tetragonal ScMgAg2 in P4/mmm, no. 123 by r2SCAN => reflectivity (450 nm) 48 %, reflectivity (550 nm) 55 %, reflectivity (633 nm) 52 %, reflectivity (650 nm) 52 %
Na2TlIrF8 in Cmmm by r2SCAN => net magnetic moment μ 0.00 μ_B/atom
monoclinic Na3SnSi3O9F in C2/m, no. 12, electrons by HSE06 with spin–orbit coupling => Seebeck coefficient S at T = 300 K and doping concentration 1e+18 cm⁻³ -408 uV/K, Seebeck coefficient S at T = 300 K and doping concentration 1e+19 cm⁻³ -217 uV/K, Seebeck coefficient S at T = 300 K and doping concentration 1e+20 cm⁻³ -70 uV/K
rhombohedral Cs2CeTe3O12 in R-3m, no. 166 by r2SCAN => average electron effective mass 1.80 m0
monoclinic K2Ag4Se3 in C2/m, no. 12 by r2SCAN => average electron effective mass 0.23 m0
Heusler FeCo2Ge in Fm-3m, no. 225, -0.8% axial strain in the [111] direction by r2SCAN => DOS within ~0.2 eV of EF 0.154 states/eV per atom, ⟨vF⟩ 9.818 10⁵ m/s, spin polarization P close to the Fermi level 95.65 %, maximum atom-resolved spin moment 3.141 μB, strain energy 0.784 meV/atom, σ (uniaxial, tension positive) -2.757 GPa
hexagonal YMg3AsP2 in P63mc, no. 186 by r2SCAN => heat of formation -1.07 eV/atom
SnGe2C in R3m, +2% biaxial strain in the (0001) plane, other dimensions held by LDA => DOS within ~0.2 eV of EF 0.069 states/eV per atom
orthorhombic SrO2 in Pnma, no. 62 by r²SCAN+rVV10 => calculated energy gap 2.85 eV
hexagonal ErCo3B2 in P6/mmm, no. 191 by r2SCAN => Er 5d contribution to N(EF) in states per eV per Er atom 0.18, Co 3d contribution to N(EF) in states per eV per Co atom 0.43, B 2p contribution to N(EF) in states per eV per B atom 0.19
YInTe3 in R3m by r²SCAN+rVV10 => wavenumber of the lowest optical phonon at the Γ point -3 1/cm, highest phonon frequency at Γ with the non-analytical term correction 198 1/cm
ScNi5/BeTe(001) Schottky contact by r²SCAN with HSE06 band edges (remark: this method failed its lab check) => φBn 1.75 eV, φBp 0.65 eV
monoclinic K3BiCd2O6 in C2/m, no. 12 by HSE06 => calculated lowest direct bandgap 2.68 eV, calculated fundamental gap including spin–orbit effects 2.57 eV, calculated direct gap Eg,dir with spin-orbit coupling included 2.70 eV
cubic ordered AlSb0.25As0.75 in P-43m, no. 215 by r²SCAN+rVV10 => shear modulus μ 41 GPa, modulus of elasticity 102 GPa
orthorhombic BaCrF5 in P212121, no. 19 by r²SCAN+U => V/N 13.9 A^3/atom
Mo2SeS3 in P3m1, holes by HSE06 with spin–orbit coupling => Seebeck coefficient S at T = 600 K and doping concentration 1e+18 cm⁻³ 547 uV/K, Seebeck coefficient S at T = 600 K and doping concentration 1e+19 cm⁻³ 350 uV/K, Seebeck coefficient S at T = 600 K and doping concentration 1e+20 cm⁻³ 164 uV/K, Seebeck coefficient S at T = 600 K and doping concentration 1e+21 cm⁻³ 64 uV/K